When negative charge carriers (e⁻) in TeSe2 (space group P2_1, #4) is calculated with HSE06 + spin-orbit coupling, the maximum power factor per unit relaxation time (PF/τ) at 300 K is 12 ×10¹⁰ W/(m K² s), the maximum power factor per unit relaxation time (PF/τ) at 600 K is 30 ×10¹⁰ W/(m K² s) and the maximum power factor per unit relaxation time (PF/τ) at 900 K is 44 ×10¹⁰ W/(m K² s).
We ran r²SCAN with HSE06 band edges on Si at the Ga position in Mg2GaPN4 (space group Pmn2_1, #31) and found that its N_unpaired (q = +1) is 0.00, its N_unpaired (q = 0) is 1 and its N_unpaired (q = -1) is 0.00.
When NiRhCuGe (space group F-43m) is calculated with DFT-r2SCAN, the lightness in the CIE L*a*b* color space is 74, the a* coordinate in CIELAB color space is 4, the b* coordinate in CIELAB colour space is 0.00 and the chroma C* is 4.
When RbAgF6 (space group R-3) is calculated with G0W0+BSE, the binding energy of the first direct exciton is 4.167 eV and the E_opt (first bright exciton) is 4.446 eV.
We ran DFT-r2SCAN on SrMgO2 (space group P3_121, #152) and found that its crystal density is 3.91 g/cm³, its signed distance to the hull of all other phases (positive above) is 127 meV/atom and its cohesive energy per atom is 5.14 eV per atom.
When Sc2Mg2Zr (space group I4/mmm) is calculated with DFT-r2SCAN (remark: metallic, and in good metals electrons carry most of the heat), the κe (Wiedemann–Franz, 300 K) is 20 W/m-K, the ratio of bulk to shear moduli (K/G) is 1.54, the longitudinal wave velocity is 5.65 km s⁻¹, the shear wave velocity is 3.33 km s⁻¹, the average acoustic velocity is 3.69 km s⁻¹, the Debye temperature is 384 K and the κL,min is 0.83 W/m-K.
We ran DFT-r2SCAN on MgTa2S4 (space group Imm2, #44) (T/K = 300) and found that its phonon frequency below which 50% of the heat is carried for a grain size of 100 nm is 91 cm⁻¹ and its phonon frequency below which 90% of the heat is carried for a grain size of 100 nm is 133 cm⁻¹.
When Ba3OS2 (space group P-3m1) (+2.4% uniaxial strain along [1-100]) is calculated with DFT-HSE06, the lowest optical phonon frequency at Γ (imaginary shown as negative) is -25.65 cm⁻¹.
We ran r²SCAN with HSE06 band edges on Au2Bi on 4H-SiC(000-1) (remark: this method failed its lab check) and found that its n-type SBH is 1.04 eV and its p-type SBH is 2.09 eV.
When Zr2Ni2GaBi (space group I-42d, #122) is calculated with DFT-r2SCAN, the maximum longitudinal piezoelectric coefficient e33* is 0.08 C/m2, the effective d33 along the optimum direction is 0.6 pC/N, the highest piezoelectric d constant for shear deformation is 1.3 pC/N, the abs(dh) is 0.0 pC/N, the effective g33 along the optimum direction is 2.5 mV m/N and the maximum thickness-mode electromechanical coupling coefficient k_t² is 0.0 %.
We ran r²SCAN+rVV10 with HSE06 band edges on cubic Ge(100) with an orthorhombic Bi2O2S(011) overlayer and found that its valence-band offset (Bi2O2S minus Ge) is -1.76 eV and its conduction-band offset (Bi2O2S minus Ge) is -1.10 eV.
When Sr2ZnGa5 (space group Cmcm, #63) is calculated with DFT-r2SCAN, the Ga–Ga nearest-neighbor distance is 2.51 angstrom, the shortest Zn–Ga bond length is 2.51 angstrom and the shortest Sr–Ga bond length is 3.28 angstrom.
We ran Meep, on r²SCAN on Zr5CoSb3 (space group P6_3/mcm, #193) and found that its contrast for dense lines and spaces on the mask is 92.9 % and its best focus (BF) difference between two pitches on the photomask is 7.5 nm.
We ran G0W0+BSE on MgGaAlSeSTe2 (space group P1, #1) (+1% (010) biaxial strain) and found that its n at 589 nm including e–h interaction is 2.713.
We ran DFT-r2SCAN on AgBiSn2S4 (space group P2/m, #10) and found that its B0 is 64 GPa.
We ran r²SCAN, of the electrons alone, at long wavelengths on SmAcBe2O5 (space group P21/c) and found that its optical birefringence is 0.065 and its optical refractive index is 2.004.